Computed values

compound, symmetry, method, remark, result
Al2Co3, R-3m, DFT (PBEsol), -, cell volume V (hexagonal axes) 171.7 Å³; number of atoms in the cell 15
V7Ge, Pm-3, MACE-MPA-0 (machine-learned potential), -, cell volume V 106.7 Å³; number of atoms in the cell 8; volume per atom 13.34 Å³
AlB2-type lutetium diboride, -, DFT (PBEsol), -, cell volume V 32.59 Å³; number of formula units Z 1
hexagonal tungsten trioxide, P6/mmm, DFT (PBE), -, cell volume V (Z = 3) 183.8 Å³; volume per atom 15.31 Å³
Fe6GaMg, P4/mmm, HSE06 hybrid DFT, doubtful: it relaxed to a cell whose proportions differ from the given one's by over 8%, cell volume V (Z = 1) 106.6 Å³
AuPd2, P-3m1, DFT (PBEsol), -, cell volume V 46.12 Å³; number of formula units Z 1; volume per atom 15.37 Å³
Cd4SeS3, Pm-3m, MACE-MPA-0 (machine-learned potential), -, cell volume V 172.6 Å³; number of formula units Z 1; volume per atom 21.58 Å³
Fe3Al (triiron aluminide), I4/mmm, DFT (PBEsol), -, cell volume V (Z = 4) 181.2 Å³
CaPt2Si, P6222, r2SCAN meta-GGA, -, cell volume V (Z = 3) 231.5 Å³
RuPtZnAl, F-43m, revTPSS, -, cell volume V 214.9 Å³; number of formula units Z 4
Co3PtN, P-4m2, MACE-MPA-0 (machine-learned potential), not the ground state, cell volume V 53.22 Å³; number of atoms in the cell 5
Sn4C2AsSe, P-6m2, r²SCAN+rVV10, -, cell volume V (8 atoms) 148.4 Å³; volume per atom 18.55 Å³
TaVSn2, I4mm, HSE03, -, cell volume V 165.1 Å³; number of atoms in the cell 8
ZrCuGeSi, P4/nmm, r2SCAN meta-GGA, -, cell volume V (Z = 2) 128.1 Å³; volume per atom 16.01 Å³
C3Si5, Pm, GFN1-xTB (tight binding), -, cell volume V 109.0 Å³; number of formula units Z 1
LiPd2F5, Cc, r2SCAN meta-GGA, -, cell volume V 403.5 Å³; number of atoms in the cell 32
InWO4, Cmmm, r²SCAN+U, -, cell volume V (12 atoms) 145.3 Å³
NbMo, Pm-3m, DFT (PBEsol), -, cell volume V (Z = 1) 32.65 Å³
Cr5O9Cl6, R3, r²SCAN+rVV10, -, "cell volume V (hexagonal axes, Z = 3) 1196 Å³"
Cs2AgF4, Cmce, LAK, -, cell volume V 597.0 Å³; number of formula units Z 4
ScCuAl, Cmcm, DFT (PBE), -, cell volume V 395.5 Å³; number of atoms in the cell 24
Sr5Te4Se, C2/m, HSE06 hybrid DFT, -, cell volume V 723.3 Å³; number of formula units Z 2
Cs3Be2AsS2, C2/m, HSE06+D3, -, cell volume V 851.5 Å³; number of formula units Z 4; volume per atom 26.61 Å³
Cu2AlSn, P-6m2, DFT (PBEsol), -, cell volume V (Z = 1) 66.41 Å³
ordered Sr0.5Ca0.5F2, P4/nmm, vdW-DF-cx, -, cell volume V (12 atoms) 179.3 Å³
Ir4Pd2In5Ga, I4/mmm, PET-OMAD-S (machine-learned potential), -, cell volume V 391.4 Å³; number of formula units Z 2; volume per atom 16.31 Å³
Sc2ON, I41/amd, r2SCAN meta-GGA, -, cell volume V (16 atoms) 178.4 Å³
KCuZrTe3, Cmcm, r2SCAN meta-GGA, -, cell volume V 715.2 Å³; number of formula units Z 4; volume per atom 29.80 Å³
CdMg2ZnO4, Pm, MACE-MPA-0 (machine-learned potential), -, cell volume V 106.6 Å³; number of atoms in the cell 8; volume per atom 13.32 Å³
B2 CuZn, -, r2SCAN meta-GGA, -, cell volume V 24.99 Å³; number of formula units Z 1
CuHFCl, R3m, SevenNet-l3i5+D3(BJ) (machine-learned potential), -, "cell volume V (hexagonal axes, Z = 3) 214.7 Å³"
Li2Pd, P6/mmm, r2SCAN meta-GGA, -, cell volume V (3 atoms) 41.46 Å³